C4H7CdIN2OS2 in P21/c, monoclinic | r2SCAN+rVV10 | B_0 14 GPa
MoF3 in Pm-3m | r2SCAN+U | B_0 102 GPa
K4CuTeO6 in P-1 | r2SCAN+U | B_0 55 GPa
Ga5PAs3Sb in R3m, rhombohedral | PET-OMat-S (machine-learned potential) | B_0 57 GPa
Pd3Cu2 in R-3m, rhombohedral | SevenNet-l3i5 (machine-learned potential) | B_0 172 GPa
SrMg5Ir2 in Immm | r2SCAN | B_0 54 GPa
Sc3In5 in Cmmm, orthorhombic | MACE-MPA-0 (machine-learned potential) | B_0 56 GPa
YSbSe3 in P21/m, monoclinic | r2SCAN+rVV10 | B_0 32 GPa
Tb3WO6(BO3) in P63 | r2SCAN | B_0 141 GPa
Ba3YInS6 in R-3c, rhombohedral | r2SCAN+rVV10 | B_0 55 GPa
PbAu3O6 in C2/m, monoclinic | r2SCAN | B_0 80 GPa
TaNbW4 in C2/m, monoclinic | r2SCAN | B_0 273 GPa
Ba2AlBi5 in I4mm, tetragonal | r2SCAN | B_0 29 GPa
Cu3CrSe4 in P-43m, cubic | r2SCAN | B_0 37 GPa
GdCuO3 in R-3c, rhombohedral | r2SCAN+U | B_0 186 GPa
HgZn3S3Se in P3m1 | Stillinger-Weber (force field) | B_0 78 GPa
HfZrGe4 in Amm2, orthorhombic | r2SCAN | B_0 119 GPa
CsRhF4 in P-1 | r2SCAN | B_0 22 GPa
MgIn2S3 in P-3m1, trigonal, on the lattice of MgY2S3 | r2SCAN | B_0 80 GPa
AlGeSe3 in R-3, rhombohedral | r2SCAN+D4 | B_0 35 GPa
NiMn2N3 in Immm, orthorhombic | r2SCAN | B_0 234 GPa
Pd2Ga3 in P-3m1, trigonal | HSE03 | B_0 118 GPa
Zr2TaC2 in C2/c, monoclinic | r2SCAN | B_0 190 GPa
La3Mo2O10 in P1, triclinic | r2SCAN+U | B_0 97 GPa
V2FeRh in P4/mmm, tetragonal | r2SCAN | B_0 165 GPa
Sc3PtAl3Ge2 in P-62m, hexagonal | r2SCAN | B_0 114 GPa
InAlWO6 in P-31c | MACE-MPA-0 (machine-learned potential) | B_0 159 GPa
C5H7N3 in P212121, orthorhombic | r2SCAN+rVV10 | B_0 18 GPa
Zr2Nb2Zn in I4/mmm, tetragonal | PBEsol | B_0 130 GPa
rock salt SrO in Fm-3m, cubic | AFQMC | B_0 99 GPa [experiment: bulk modulus = 89.28 GPa (298 K, isothermal)]
SrAl2GaGe in Imm2, orthorhombic | PET-MAD-S 1.6 (machine-learned potential) | B_0 53 GPa
RbKPdBr4 in Pmmm, orthorhombic | PBEsol | B_0 11 GPa